Calculated properties

DFT-r2SCAN predicts that NbCoIrZn (F-43m, cubic) has a N(EF) of 0.33 per eV per atom.

DFT-r2SCAN predicts that Ta4Cr (I4/m) has a N(EF) of 1.05 per eV per atom.

DFT-r2SCAN gives Ti3S4 (C2/m, monoclinic) a N(EF) of 0.54 per eV per atom.

DFT-r2SCAN gives YAu8Al2 (C2/m, monoclinic) a N(EF) of 0.27 per eV per atom.

DFT-r2SCAN predicts that Sc4CoRu2Ga (R-3m, rhombohedral) has a N(EF) of 0.53 per eV per atom.

DFT-r2SCAN predicts that Ca2Ni15Al2 (R-3m, rhombohedral) has a N(EF) of 0.84 per eV per atom.

DFT-r2SCAN predicts that Cr2C (Pnnm) has a N(EF) of 0.30 per eV per atom.

DFT-r2SCAN gives SrCaSn3 (Cmcm, orthorhombic) a N(EF) of 0.28 per eV per atom.

DFT-r2SCAN gives La4Zn5Ge6 (Cmc2_1, orthorhombic) a N(EF) of 0.096 per eV per atom.

DFT-r2SCAN gives RhIr4 (I4/m, tetragonal) a N(EF) of 0.99 per eV per atom.

DFT-r2SCAN gives Sc8SiTe4Se3 (R-3m, rhombohedral) a N(EF) of 0.51 per eV per atom.

DFT-r2SCAN gives Ca6Pd5Cu (Immm) a N(EF) of 0.26 per eV per atom.

DFT-r2SCAN gives Cu6ZnSi (P-6m2) a N(EF) of 0.29 per eV per atom.

DFT-r2SCAN predicts that Rh2CuZn (P4/mmm, tetragonal) has a N(EF) of 0.77 per eV per atom.

DFT-r2SCAN predicts that Ti3Ta3Pt2 (Pmm2, orthorhombic) has a N(EF) of 0.45 per eV per atom.

DFT-r2SCAN gives Ba2PtZn6 (P-3m1, trigonal) a N(EF) of 0.54 per eV per atom.

DFT-r2SCAN gives LaPd3Rh4O12 (Im-3, cubic) a N(EF) of 0.50 per eV per atom.

DFT-r2SCAN predicts that FePd2Cu2 (C2/m) has a N(EF) of 0.42 per eV per atom.

DFT-r2SCAN gives HfNb2Ge2 (P4/mbm, tetragonal) a N(EF) of 0.23 per eV per atom.

DFT-r2SCAN predicts that Nb3As (P42/n) has a N(EF) of 0.60 per eV per atom.

DFT-r2SCAN gives FeNi5Rh4 (C2/m) a N(EF) of 0.87 per eV per atom.

DFT-r2SCAN gives LaAgZn (Imm2, orthorhombic) a N(EF) of 0.60 per eV per atom.

DFT-r2SCAN gives Ag2Au3Ga (C2/c, monoclinic) a N(EF) of 0.28 per eV per atom.

DFT-r2SCAN gives HfFe4Ga (F-43m, cubic) a N(EF) of 0.87 per eV per atom.